compound & method & remark & result \\
\hline
amorphous Si-doped HfO2 (22 cation % Si) & r2SCAN+rVV10 & a learned potential made the glass & mean Born effective charge of hafnium 4.85 e; mean Born effective charge of oxygen -2.29 e; mean Born effective charge of silicon 3.57 e \\
amorphous Ge28Sb19Te28Se25 & r2SCAN+rVV10 & a learned potential made the glass & mean Born effective charge of germanium 2.19 e; mean Born effective charge of antimony 2.66 e; mean Born effective charge of selenium -2.31 e; mean Born effective charge of tellurium -1.98 e \\
amorphous titanium niobium silicon oxide (Ti0.67Nb0.25Si0.08O2.125) & r2SCAN+rVV10 & a learned potential made the glass & mean Born effective charge of niobium 6.20 e; mean Born effective charge of oxygen -2.53 e; mean Born effective charge of silicon 4.13 e; mean Born effective charge of titanium 5.17 e \\
amorphous SiCaON (21.9 at.% Si, 19.4 at.% Ca, 49.2 at.% O and 9.4 at.% N) & r2SCAN+rVV10 & a learned potential made the glass & mean Born effective charge of calcium 2.36 e; mean Born effective charge of nitrogen -2.17 e; mean Born effective charge of oxygen -1.88 e; mean Born effective charge of silicon 3.04 e \\
amorphous Se-Sn (7 at.% Sn, balance Se) & r2SCAN+rVV10 & a learned potential made the glass & mean Born effective charge of selenium -0.22 e; mean Born effective charge of tin 2.89 e \\
amorphous Si-Te-O (cation ratio Si:Te = 30:70) & r2SCAN+rVV10 & a learned potential made the glass & mean Born effective charge of oxygen -2.07 e; mean Born effective charge of silicon 3.72 e; mean Born effective charge of tellurium 4.29 e \\
amorphous In48Ga28Zn24 oxide & r2SCAN+rVV10 & a learned potential made the glass & mean Born effective charge of gallium 2.93 e; mean Born effective charge of indium 3.24 e; mean Born effective charge of oxygen -2.09 e; mean Born effective charge of zinc 2.12 e \\
amorphous aluminum hafnium lanthanum oxide (Al0.65Hf0.19La0.16O1.595) & r2SCAN+rVV10 & a learned potential made the glass & mean Born effective charge of aluminum 2.82 e; mean Born effective charge of hafnium 4.61 e; mean Born effective charge of lanthanum 4.01 e; mean Born effective charge of oxygen -2.10 e \\
amorphous tantalum germanium zirconium oxide (Ta0.58Ge0.3Zr0.12O2.29) & r2SCAN+rVV10 & a learned potential made the glass & mean Born effective charge of germanium 3.80 e; mean Born effective charge of oxygen -2.25 e; mean Born effective charge of tantalum 5.80 e; mean Born effective charge of zirconium 5.28 e \\
amorphous As-Se-Te (35 at.% Se and 23 at.% Te, balance As) & r2SCAN+rVV10 & a learned potential made the glass & mean Born effective charge of arsenic 1.31 e; mean Born effective charge of selenium -1.30 e; mean Born effective charge of tellurium -0.44 e \\
amorphous silicon strontium potassium oxide (Si0.63Sr0.21K0.16O1.55) & r2SCAN+rVV10 & a learned potential made the glass & mean Born effective charge of potassium 1.19 e; mean Born effective charge of oxygen -1.69 e; mean Born effective charge of silicon 3.06 e; mean Born effective charge of strontium 2.39 e \\
amorphous tantalum barium lanthanum germanium oxide (Ta0.52Ba0.19La0.17Ge0.12O1.985) & r2SCAN+rVV10 & a learned potential made the glass & mean Born effective charge of barium 2.86 e; mean Born effective charge of germanium 3.64 e; mean Born effective charge of lanthanum 4.32 e; mean Born effective charge of oxygen -2.30 e; mean Born effective charge of tantalum 5.45 e \\
amorphous Sn72W18Si10 oxide & r2SCAN+rVV10 & a learned potential made the glass & mean Born effective charge of oxygen -1.98 e; mean Born effective charge of silicon 3.34 e; mean Born effective charge of tin 4.20 e; mean Born effective charge of tungsten 5.41 e \\
amorphous AlHfON (21.4 at.% Al, 16.8 at.% Hf, 53.7 at.% O and 8 at.% N) & r2SCAN+rVV10 & a learned potential made the glass & mean Born effective charge of aluminum 2.90 e; mean Born effective charge of hafnium 4.67 e; mean Born effective charge of nitrogen -2.67 e; mean Born effective charge of oxygen -2.23 e \\
amorphous niobium titanium oxide (Nb0.57Ti0.43O2.285) & r2SCAN+rVV10 & a learned potential made the glass & mean Born effective charge of niobium 6.35 e; mean Born effective charge of oxygen -2.59 e; mean Born effective charge of titanium 5.25 e \\
amorphous tantalum niobium zirconium oxide (Ta0.6Nb0.33Zr0.07O2.465) & r2SCAN+rVV10 & a learned potential made the glass & mean Born effective charge of niobium 6.03 e; mean Born effective charge of oxygen -2.51 e; mean Born effective charge of tantalum 6.25 e; mean Born effective charge of zirconium 5.62 e \\
amorphous Se-Ge-S-Sb (29 at.% Ge, 22 at.% S and 12 at.% Sb, balance Se) & r2SCAN+rVV10 & a learned potential made the glass & mean Born effective charge of germanium 2.40 e; mean Born effective charge of sulfur -1.87 e; mean Born effective charge of antimony 2.77 e; mean Born effective charge of selenium -1.62 e \\
amorphous ITZO (Zn:In:Sn = 58:23:19) & r2SCAN+rVV10 & a learned potential made the glass & mean Born effective charge of indium 3.25 e; mean Born effective charge of oxygen -2.10 e; mean Born effective charge of tin 3.91 e; mean Born effective charge of zinc 2.16 e \\
amorphous Al-La-Y-O (cation ratio Al:La:Y = 64:18:18) & r2SCAN+rVV10 & a learned potential made the glass & mean Born effective charge of aluminum 2.71 e; mean Born effective charge of lanthanum 3.96 e; mean Born effective charge of oxygen -2.07 e; mean Born effective charge of yttrium 3.65 e \\
amorphous IGTO (Sn:Ga:In = 34:33:33) & r2SCAN+rVV10 & a learned potential made the glass & mean Born effective charge of gallium 3.00 e; mean Born effective charge of indium 3.31 e; mean Born effective charge of oxygen -2.07 e; mean Born effective charge of tin 4.07 e \\
amorphous SiBaBON (23 at.% Si, 14 at.% Ba, 4.1 at.% B, 44.1 at.% O and 14.7 at.% N) & r2SCAN+rVV10 & a learned potential made the glass & mean Born effective charge of boron 1.80 e; mean Born effective charge of barium 2.65 e; mean Born effective charge of nitrogen -2.15 e; mean Born effective charge of oxygen -1.88 e; mean Born effective charge of silicon 3.05 e \\
amorphous lanthanum titanium yttrium oxide (La0.53Ti0.35Y0.12O1.675) & r2SCAN+rVV10 & a learned potential made the glass & mean Born effective charge of lanthanum 4.21 e; mean Born effective charge of oxygen -2.51 e; mean Born effective charge of titanium 4.30 e; mean Born effective charge of yttrium 3.88 e \\
amorphous Se-Sb-As-Te (31 at.% Sb, 26 at.% As and 11 at.% Te, balance Se) & r2SCAN+rVV10 & a learned potential made the glass & mean Born effective charge of arsenic 0.07 e; mean Born effective charge of antimony 2.82 e; mean Born effective charge of selenium -2.23 e; mean Born effective charge of tellurium -1.83 e \\
amorphous zirconium silicon lanthanum oxide (Zr0.55Si0.37La0.08O1.96) & r2SCAN+rVV10 & a learned potential made the glass & mean Born effective charge of lanthanum 4.21 e; mean Born effective charge of oxygen -2.23 e; mean Born effective charge of silicon 3.56 e; mean Born effective charge of zirconium 4.95 e \\
amorphous zinc germanium oxide (Zn0.79Ge0.21O1.21) & r2SCAN+rVV10 & a learned potential made the glass & mean Born effective charge of germanium 3.30 e; mean Born effective charge of oxygen -1.94 e; mean Born effective charge of zinc 2.09 e \\
amorphous Sn-Si-O (cation ratio Sn:Si = 70:30) & r2SCAN+rVV10 & a learned potential made the glass & mean Born effective charge of oxygen -1.92 e; mean Born effective charge of silicon 3.42 e; mean Born effective charge of tin 4.02 e \\